Simulation summary

tetragonal lanthanum nickel silicide (LaNi₄Si₂) (space group I4/mcm, tetragonal), (101) slab, 7.7 Å slab by OFR2 -> DOS near EF (about ±0.2 eV) 0.728 states/eV per atom
monoclinic K₃BAs₂ (space group C2/c, monoclinic), calculated at 300 K by r2SCAN+rVV10 -> size of cubic forces relative to harmonic forces in per cent for classical thermal motion 23, percent of heat-carrying phonon scattering due to four-phonon processes 19, percentage of κ_lat carried by phonon coherences 21